crystal; space group; case; theory; remark; result
Co7Al; Fm-3m; -0.75% uniaxial strain along [001]; PBEsol+DMFT; -; electronic heat capacity coefficient γ 82.80 mJ/(mol K²)
Ge1 Mg1 Sr1; No. 62; -; r2SCAN; -; "lowest optical phonon at the zone centre (negative if imaginary) 80.37 cm⁻¹; mean linear thermal expansion coefficient at 300 K 16.41 10⁻⁶/K; mean Grüneisen parameter at 300 K 1.382; heat capacity at constant pressure at 300 K 72.75 J/(mol K); entropy at 298.15 K 107.61 J/(mol K)"
Cs2 O8 P2 V1; No. 62; -; r²SCAN+U; -; "vibrational entropy (50 K) 58 J/(mol K); vibrational entropy (100 K) 127 J/(mol K); vibrational entropy (200 K) 233 J/(mol K); vibrational entropy (298 K) 316 J/(mol K); vibrational entropy (600 K) 495 J/(mol K); vibrational entropy (1000 K) 646 J/(mol K)"
Ba1 Cu1 S3; No. 4; -; r²SCAN+rVV10; -; "vibrational entropy (50 K) 23.5 J/(mol K); vibrational entropy (100 K) 64.0 J/(mol K); vibrational entropy (200 K) 128.0 J/(mol K); vibrational entropy (298 K) 172.5 J/(mol K); vibrational entropy (600 K) 256.0 J/(mol K); vibrational entropy (1000 K) 318.5 J/(mol K)"
CaCuN; P4/mmm; -; r2SCAN; -; "energy above hull 89 meV/atom; cohesive energy 4.16 eV/atom; states at Fermi level 0.15 per eV per atom; unenhanced Sommerfeld coefficient 1.05 mJ/(mol K²); density 4.26 g/cm³"
Ag3 In1 Sr1; No. 8; -; r2SCAN; -; "energy above hull 66 meV/atom; cohesive energy 2.79 eV/atom; states at Fermi level 0.38 per eV per atom; unenhanced Sommerfeld coefficient 4.45 mJ/(mol K²); density 7.17 g/cm³"
YbCuAl2; R-3m; -; r2SCAN; -; "vibrational entropy (50 K) 14.4 J/(mol K); vibrational entropy (100 K) 45.2 J/(mol K); vibrational entropy (200 K) 96.0 J/(mol K); vibrational entropy (298 K) 131.6 J/(mol K); vibrational entropy (600 K) 198.4 J/(mol K); vibrational entropy (1000 K) 248.8 J/(mol K)"
Ca2 Ga4 Pd3 Zn1; No. 115; -; r2SCAN; -; "energy above hull 35 meV/atom; cohesive energy 3.59 eV/atom; states at Fermi level 0.46 per eV per atom; unenhanced Sommerfeld coefficient 10.9 mJ/(mol K²); density 6.53 g/cm³"
B1 Ga2 Hf6; No. 189; -; r2SCAN; -; "energy above hull 27 meV/atom; cohesive energy 6.02 eV/atom; states at Fermi level 0.73 per eV per atom; unenhanced Sommerfeld coefficient 15.39 mJ/(mol K²); density 12.16 g/cm³; formation energy with spin-orbit coupling -0.465 eV/atom"
Ca2Ni12As7; P-6; -; r2SCAN; -; "energy above hull 9 meV/atom; cohesive energy 4.30 eV/atom; states at Fermi level 0.71 per eV per atom; unenhanced Sommerfeld coefficient 35.3 mJ/(mol K²); density 7.59 g/cm³"
Zn0.66Si0.22Ga0.12O1.28 glass; -; -; r²SCAN+rVV10; a learned potential made the glass; "vibrational entropy at 300 K 2.45 k_B per atom; zero-point energy 72.6 meV/atom"
Pd14PtZn; P4/mmm; -; r2SCAN; -; "energy above hull 3 meV/atom; cohesive energy 4.13 eV/atom; states at Fermi level 1.19 per eV per atom; unenhanced Sommerfeld coefficient 44.8 mJ/(mol K²); density 12.22 g/cm³; formation energy with spin-orbit coupling -0.099 eV/atom"
Pt1 S5 Y6; No. 12; -; r2SCAN; -; "energy above hull 0.0 meV/atom; cohesive energy 5.89 eV/atom; states at Fermi level 0.27 per eV per atom; unenhanced Sommerfeld coefficient 7.7 mJ/(mol K²); density 5.62 g/cm³; formation energy with spin-orbit coupling -2.123 eV/atom"
SiAlBSrOxNy glass (Si:Al:B:Sr = 58:15:14:13, O:N = 42:58); -; -; r²SCAN+rVV10; a learned potential made the glass; "vibrational entropy at 300 K 1.58 k_B per atom; zero-point energy 104 meV/atom"
amorphous Si75B25 oxynitride with 65% N; -; -; r²SCAN+rVV10; a learned potential made the glass; "vibrational entropy at 300 K 1.29 k_B per atom; zero-point energy 116 meV/atom"
Au6 In2 Ti1; No. 12; -; r2SCAN; -; "energy above hull 74 meV/atom; cohesive energy 3.56 eV/atom; states at Fermi level 0.40 per eV per atom; unenhanced Sommerfeld coefficient 8.46 mJ/(mol K²); density 14.59 g/cm³; formation energy with spin-orbit coupling -0.232 eV/atom"